Simulation summary

crystal	symmetry	system	functional	remark	result
CaB2O2(OH)4	C2/c	-	r2SCAN	-	minimum H–O interatomic distance 0.97 Å; minimum B–O interatomic distance 1.45 Å; minimum Ca–O interatomic distance 2.34 Å
RbYNb6Cl18	R3	-	r²SCAN+rVV10	-	Rb-site Vzz 0.45 ×10²¹ V/m²; quadrupole asymmetry parameter for rubidium 0.00; unsigned quadrupole coupling constant (QCC) of Rb 1.45 MHz; Rb NQR frequency ν_NQR (highest line) 0.726 MHz; Y-site Vzz -0.60 ×10²¹ V/m²; quadrupole asymmetry parameter for yttrium 0.00
half-Heusler VCoGe	-	-	PET-OMat-S (machine-learned potential)	-	average volume per atom 14 Å³/atom
Nb3Ti4Ge4	Immm	on the lattice of Nb3Co4Ge4	r2SCAN	-	electronic density of states near the Fermi level (within about 0.4 eV) 0.552 states/eV per atom
Mn2TiS4	Cm	at 300 K	r2SCAN	-	lattice component of thermal conductivity (κl) 1.9 W/m-K; phonon thermal conductivity of the isotopically pure crystal 1.9 W/m-K; lattice contribution to the thermal conductivity with 100 nm grains 1.5 W/m-K; lattice thermal diffusivity 0.91 mm²/s; volumetric heat capacity at constant volume 2.08 MJ/(m³ K); specific-heat-weighted anharmonic phonon linewidth in percent of frequency 4.6
Co4Pt5Cu	P4/mmm	+2% biaxial strain in the (001) plane	GAM	-	electronic density of states near the Fermi level (within about 0.2 eV) 1.078 states/eV per atom; spin polarisation of the electronic states near the Fermi level -74.07 %; largest on-site spin moment 2.106 Bohr magnetons
SrPb5Te6	C2/m	-	PBEsol	-	lowest zone-centre optic mode frequency (negative when imaginary) 34.55 1/cm
MgIr2PtGaGe	Pnma	-	r2SCAN	-	average volume per atom 15 Å³/atom
SmScRu2Si2	Pmn21	-	r2SCAN	4f moments left out	total magnetic moment per atom 0.0 μB per atom
Mn3CoPd12	P4/mmm	-	r2SCAN	-	minimum Co–Pd interatomic distance 2.72 Å; NN Pd–Pd separation 2.72 Å; minimum Mn–Pd interatomic distance 2.74 Å
MgCr2HfS6	R3	-	r2SCAN	-	Mg-site Vzz 0.30 ×10²¹ V/m²; quadrupole asymmetry parameter for magnesium 0.00; unsigned quadrupole coupling constant (QCC) of Mg 1.43 MHz; Mg NQR frequency ν_NQR (highest line) 0.428 MHz; Hf-site Vzz 2.80 ×10²¹ V/m²; quadrupole asymmetry parameter for hafnium 0.00
InAsTe3	R3m	-	vdW-DF-cx	-	total magnetic moment per atom 0.0 μB per atom
LiSr4Tm3Se8	R-3m	-	r²SCAN+rVV10	4f levels left out	computed bandgap energy 0.0 eV
Hf4TaN5	I4/m	-	r2SCAN	-	B0 293 GPa
ordered Ge0.5Si0.5C	R3m	at 20 GPa	PBEsol	-	average volume per atom 11 Å³/atom
BaCaN	P3m1	-	r²SCAN+rVV10	-	mean Bader charge on barium atoms 1.03 e; mean Bader charge on calcium atoms 0.91 e; mean Bader charge on nitrogen atoms -1.94 e